Formula, Symmetry, Case, Functional, Incompressibility [GPa], expt.
GaPdHf, "P-6m2, no. 187", -, GGA-PBE, 135, -
Al₂CuNi, "P4/mmm, no. 123", -, GGA-PBEsol, 152, -
Dy₄O₇BCl, "P2₁/c, no. 14", -, r²SCAN+rVV10, 131, -
IrReWB₆, "Cm, no. 8", -, r2SCAN meta-GGA, 314, -
zinc-blende CdTe, F-43m, +3.6% biaxial strain in the (001) plane, GGA-PBEsol, 37, unstrained CdTe (F-43m): bulk modulus = 42.1 GPa
B1 yttrium monosulfide, -, -, PET-OMAD-S (machine-learned potential), 96, bulk modulus = 93 GPa
Ca₄TeSe₃, "Pm-3m, no. 221", -, PET-OMAD-S (machine-learned potential), 46, -
inverse perovskite PbCa₃O, -, -, GGA-PBEsol, 57, -
Zn₅La, "P6/mmm, no. 191", -, GGA-PBE, 71, -
Al₄PtNi₅, "R-3m, no. 166", without spin polarization, r2SCAN meta-GGA, 189, -
Mg₇Dy, "R-3m, no. 166", -, GGA-PBE, 37, -
bcc rubidium, -, -, optB88-vdW, 7, "bulk modulus = 2.6 GPa (cubic, 298 K)"
rock-salt BaSe, Fm-3m, -0.75% biaxial strain in the (001) plane, GGA-PBEsol, 43, "unstrained BaSe (rock-salt, Fm-3m): bulk modulus = 36 GPa"
zinc-blende GaP, F-43m, -0.8% biaxial strain in the (001) plane, GGA-PBEsol, 89, unstrained GaP (F-43m): bulk modulus = 89.3 GPa
Mo₃RuN₄, "P-6m2, no. 187", -, MACE-MPA-0 (machine-learned potential), 352, -
Re₂Ta, "P-3m1, no. 164", -, PET-OMat-S (machine-learned potential), 285, -
zinc-blende silver bromide, -, -, GGA-PBEsol, 37, "AgBr (Fm-3m): bulk modulus = 40.7 GPa (298 K, adiabatic)"
Be2As2O7, Cmmm, -, r²SCAN+rVV10, 188, -
Al₂W₃HfC₂, "P3m1, no. 156", -, PET-OMat-S (machine-learned potential), 188, -
AlCu₂Nb, "Fm-3m, no. 225", -, DFT-LDA, 179, -
B2 CuPd, -, -, MACE-MPA-0 (machine-learned potential), 144, -
AuCu3-type In₃Y, "Pm-3m, no. 221", lattice parameters set to YSn₃ values, PET-MAD-S 1.6 (machine-learned potential), 44, -
silver tetrabromomercurate, "Cmmm, no. 65", -, r²SCAN+rVV10, 34, -
AuTa₃, "Fm-3m, no. 225", -, GGA-PBEsol, 216, -